Calculated properties

According to r²SCAN+rVV10, a (10$\bar{1}$3) slab of potassium scandium tungstate (KScW$_2$O$_8$) (P$\bar{3}$m1) has an E$_{surf}$ of 0.50 J/m². According to r²SCAN+rVV10, Y5Se5S2 (C2/m) has a mean Y Bader volume of 15.2 Å^3, a mean Se Bader volume of 32.2 Å^3 and a mean S Bader volume of 29.9 Å^3. According to r2SCAN, Ga$_3$Fe$_4$ (I4/mmm) (remark: without LO-TO splitting) has a highest phonon wavenumber at q = 0 (without LO–TO splitting) of 267 cm⁻¹. According to r²SCAN+rVV10, CsRb2ZnCl5 (I4/mcm) has a distance to the convex hull of 0.0 meV atom⁻¹, a cohesive energy of the solid of 3.28 eV/atom and a theoretical density of 3.33 g/cm³. At the r2SCAN level, IrNiTa (P6$_3$/mmc) shows a Ta 5d partial density of states at the Fermi level per eV per Ta atom of 0.20, a Ni 3d partial density of states at the Fermi level per eV per Ni atom of 0.10 and an Ir 5d partial density of states at the Fermi level per eV per Ir atom of 0.21. According to r²SCAN+rVV10, ScKP$_2$Se$_7$ (C2) has a mean K Bader volume of 23.1 Å^3, a mean Sc Bader volume of 10.9 Å^3, a mean P Bader volume of 14.9 Å^3 and a mean Se Bader volume of 34.7 Å^3. According to r²SCAN with HSE06 band edges, Zn vacancy in stannite Cu2ZnSiS4 (I-42m) (in the growth that favours it most) (remark: further charges may be stable) has a formation energy (E$_F$ = E$_g$/2) of 0.15 eV. According to r2SCAN, Rh$_6$SrSiSb$_3$ (P$\bar{6}$m2) has a resistivity × MFP, worst axis of 28.2 ×10⁻¹⁶ Ω m².